First-principles data

MgAl2Te4 in I-4, at 300 K by r2SCAN+rVV10 -> frequency below which heat is carried (50%) 35 cm-1, frequency below which heat is carried (90%) 79 cm-1
Gd2Zn(SO4)2(TeO3)2 in P-1, evaluated at temperature T = 300 K by r²SCAN -> frequency below which heat is carried (50%) 39 cm-1